Formula & System & Functional & Seebeck coefficient at 900 K (doping 1e+18 per cm³) [μV/K] & Seebeck coefficient at 900 K (doping 1e+19 per cm³) [μV/K] & Seebeck coefficient at 900 K (doping 1e+20 per cm³) [μV/K] & Seebeck coefficient at 900 K (doping 1e+21 per cm³) [μV/K] \\
\hline
orthorhombic barium orthosilicate & hole carriers & HSE06 + SOC & 836 & 637 & 439 & 239 \\